DFT results

| Crystal | Space group | Theory | Result |
|---|---|---|---|
| Co2Cr3MoS8 | R-3m | r2SCAN meta-GGA | unit cell volume (hexagonal axes, 42 atoms) 745.1 Å³; volume per atom 17.74 Å³ |
| TlNaS | P4/nmm | PET-OMAD-S+D3(BJ) (machine-learned potential) | unit cell volume (Z = 2) 138.6 Å³ |
| In3Ga3P2As4 | C222 | GGA-PBE | unit cell volume (24 atoms) 613.3 Å³ |
| PtGe (platinum monogermanide) | P6_3/mmc | r2SCAN meta-GGA | unit cell volume 68.52 Å³; number of atoms in the cell 4; volume per atom 17.13 Å³ |
| TaMo2Se2Te4 | P3m1 | vdW-DF-cx | unit cell volume 222.2 Å³; number of atoms in the cell 9; volume per atom 24.69 Å³ |
| Sr3Be3Sb2AsH3 | R3 | GGA-PBEsol | unit cell volume (hexagonal axes) 630.8 Å³; number of atoms in the cell 36; volume per atom 17.52 Å³ |
| SrCr2O4 | Pmmn | r2SCAN meta-GGA | unit cell volume (28 atoms) 349.4 Å³ |
| AlGaN2 | P3m1 | PET-MAD-S 1.6 (machine-learned potential) | unit cell volume 87.21 Å³; number of atoms in the cell 8; volume per atom 10.90 Å³ |
| C7F5N | Pc | rVV10 | unit cell volume 326.6 Å³; number of atoms in the cell 26 |
| YCr5Fe7 | Imm2 | PET-OMat-S (machine-learned potential) | unit cell volume (26 atoms) 323.3 Å³ |
| In2CS | I-42d | GGA-PBEsol | unit cell volume 326.8 Å³; number of atoms in the cell 16; volume per atom 20.43 Å³ |
| rock-salt tin monoarsenide | Fm-3m | r2SCAN meta-GGA | unit cell volume 190.2 Å³; number of formula units Z 4 |
| MnCoZn2 | Pmmm | GGA-PBEsol | unit cell volume (4 atoms) 48.85 Å³ |
| Pd5TlSe | P4/mmm | r2SCAN meta-GGA | unit cell volume (Z = 1) 118.0 Å³; volume per atom 16.86 Å³ |
| TiCoIrPd | Pmmm | r2SCAN meta-GGA | unit cell volume 55.12 Å³; number of formula units Z 1 |
| CaCd2Sb2 | P-3m1 | r2SCAN meta-GGA | unit cell volume 145.0 Å³; number of formula units Z 1 |
| cotunnite-type barium dichloride | - | GGA-PBE | unit cell volume 365.3 Å³; number of atoms in the cell 12; volume per atom 30.44 Å³ |
| PtNiSi | P4/nmm | GGA-PBEsol | unit cell volume 75.19 Å³; number of formula units Z 2 |
| SnS2 (tin(IV) sulfide) | Ibam | r2SCAN+D3(BJ) | unit cell volume 350.0 Å³; number of formula units Z 4 |
| Pt2InGa | P4/mmm | GGA-PBEsol | unit cell volume 64.28 Å³; number of atoms in the cell 4 |
| Au2TiSe3 | Imm2 | r2SCAN meta-GGA | unit cell volume (12 atoms) 297.6 Å³ |
| Rb8Na | I4/mmm | r2SCAN+rVV10 | unit cell volume 1524 Å³; number of atoms in the cell 18 |
| LaRhGe3 | I4mm | r2SCAN meta-GGA | unit cell volume 198.5 Å³; number of atoms in the cell 10 |
| VFe4Co3Be16 | P-43m | r2SCAN meta-GGA | unit cell volume (Z = 1) 208.8 Å³ |